DFT results

KGaAs2O7 [P-1] by DFT-r2SCAN -> electron band mass 0.46 mₑ
AlBN2 [#156] by HSEsol -> electron band mass 0.47 mₑ
ZnScInSe3 [Cmcm] by r²SCAN+rVV10 -> electron band mass 1.00 mₑ
Sr2H3B5O11 [#5] by DFT-r2SCAN -> electron band mass 0.58 mₑ